Q: What does PBE0@PBE give for PbBe<sub>3</sub>O<sub>4</sub> (P-62c) (cell parameters taken from BaBe<sub>3</sub>O<sub>4</sub>)?
A: The calculated smallest direct gap is 5.288 eV.

Q: What does GW (G0W0@PBEsol) give for hexagonal zinc(II) sulfide?
A: The calculated smallest direct gap is 3.418 eV.
In experiments on it, the band gap is 3.91 eV (2H, 2 K, gap at Gamma).

Q: What does HSE06@PBE give for calcium carbodiimide (R-3m) (uniaxial [0001] strain of +1.5%)?
A: The calculated smallest direct gap is 5.691 eV.

Q: What does HSE give for wurtzite CdSe (P63mc)?
A: The calculated smallest direct gap is 1.310 eV.
As measured, it has a band gap of 1.7 eV (hexagonal).